Computed values

CsLaSe₂ in R3̄m, no. 166 by r²SCAN → wavenumber of the lowest-lying optical phonon at the Brillouin zone centre (negative if imaginary) 52.52 1/cm
α-B₂CuO₆Sr₂ by r²SCAN → electron effective mass me* along the b direction 4.5 m_0, conduction-band effective mass along c 9.4 m_0
Na2Al2ZrS6 in C2/m by HSE → theoretical band-gap energy 2.4 eV
indium monotelluride in R3̄m, no. 166, As substituting for Te, in the growth that favours it most by r²SCAN+rVV10 with HSE06 band edges → formation energy at the VBM for charge state 0 0.87 eV, formation energy at the VBM for charge state -1 0.89 eV
RhTa₅ in Cmmm, no. 65, +2% uniaxial strain along [100] by HSE → average DOS within approximately ±0.2 eV of the Fermi level 0.554 states/eV per atom, strain-induced change in total energy 3.702 meV atom⁻¹, longitudinal stress in uniaxial tension (+) or compression (−) 2.940 GPa
ScAl₃(110) on a GaAs(110) substrate by r²SCAN+rVV10 → shortest interfacial contact distance 2.55 angstrom, dipole-induced potential shift at the interface -1.31 eV
amorphous Ca40Zr40Cu20 by r²SCAN (remark: a learned potential made the glass) → dens. 3.881 g/cm³, average number of nearest neighbors per atom 11.933, mean bond length 3.355 angstrom, formation energy per atom 0.120 eV atom⁻¹
GeO₈Zr₃ in I4̄2m, no. 121 by r²SCAN → average electron effective mass 1.50 m_0
NiRu₂Ta₃ in Cmmm, no. 65 by r²SCAN → density of states at the Fermi level 0.54 per eV per atom
BaSr2CdO4 in Cmcm by r²SCAN → electron effective mass for density of states calculations 0.45 m_0, 300 K effective density of conduction-band states NC 7.5e+18 per cm³, spacing of the two lowest CBs 0.68 eV, mh* 7.8 m_0, mh* (DOS) 12 m_0, effective DOS Nv (T = 300 K) 1.1e+21 per cm³
junction between GaN and In₀.₀₆₂₅Al₀.₂₅Ga₀.₆₈₇₅N on a (0001) GaN substrate by HSE06 with spin–orbit coupling → CBO (In₀.₀₆₂₅Al₀.₂₅Ga₀.₆₈₇₅N − GaN) 0.109 eV, theoretical bandgap of GaN 3.223 eV, theoretical bandgap of In₀.₀₆₂₅Al₀.₂₅Ga₀.₆₈₇₅N 3.473 eV
Ge₅S₂Se₂Te in R3m, no. 160 by PET-OMat-S (machine-learned potential) → Hill-averaged shear modulus GH 20.21 GPa, Hill Young's modulus EH 50.91 GPa, elastic modulus C11 80.21 GPa, elastic modulus C12 24.76 GPa, elastic modulus C13 25.43 GPa, elastic modulus C33 34.30 GPa
SmPt3Ge in P4/nmm by r²SCAN → shear modulus 67 GPa, Young's modulus E 177 GPa
Hf2ZrGa4 in I4/mmm by r²SCAN → bare intraband plasma frequency ħω_p 4.30 eV, lowest bare plasma energy over all polarisations 3.79 eV, lowest plasmon energy ħω_pl 16.40 eV, solar absorptance of an opaque sample 48 %, visible light transmittance of a 10 nm film 24 %, width of the hyperbolic region 0.00 eV
Co₃VZn₂ in Cmmm, no. 65 by r²SCAN → vanadium 3d density of states at the Fermi energy per eV per vanadium atom 0.42, cobalt 3d density of states at the Fermi energy per eV per cobalt atom 0.39, zinc 3d density of states at the Fermi energy per eV per zinc atom 0.017
O₃SnZr in R3̄, no. 148, Zr(3d) photoemission peak, reference: zirconium, in space group 194 by r²SCAN → BE relative to the VBM 180.86 eV, core-level binding energy shift 2.06 eV, ΔBE (initial-state contribution) 0.01 eV, final-state screening contribution to the chemical shift 2.05 eV
potassium μ-oxo-bis(pentachlororuthenate(IV)) in I4/mmm, no. 139, (103) surface, outermost layer half a plane of KO, subsurface 2 Cl by r²SCAN+rVV10 → outward displacement of the outermost K atoms relative to the slab centre 0.00 angstrom, outward displacement of the outermost O atoms relative to the slab centre -0.03 angstrom
Cu₂F₆In in Pnnm, no. 58 by r²SCAN+U → net magnetic moment μ 0.1 μ_B/atom
Cl₅H₂In in P1, no. 1 by r²SCAN+D3(BJ) → volume 24 A^3/atom
HgGe5Si2SbAs in P3m1 by r²SCAN → crystallographic density Dx 5.38 g/cm³, energy relative to competing phases 63 meV atom⁻¹, E_coh 3.42 eV atom⁻¹
Fe₂Lu₂ScSi₃ in Cmcm, no. 63 by r²SCAN → ΔHf -0.7 eV atom⁻¹
MoTcBr7 in P-1 by r²SCAN+rVV10 → crystallographic density Dx 4.84 g/cm³, energy relative to competing phases 4 meV atom⁻¹, E_coh 3.21 eV atom⁻¹
CCrGaTa in P3̄m1, no. 164 by r²SCAN → Ta 5d orbital occupancy per atom 3.9, occupied Ta 5d band centre relative to EF -3.66 eV, Cr 3d orbital occupancy per atom 4.9, occupied Cr 3d band centre relative to EF -2.44 eV, Ga 4s orbital occupancy per atom 1.2, occupied Ga 4s band centre relative to EF -6.42 eV
CdGa2S3Se in P1 by HSE → volume 24 A^3/atom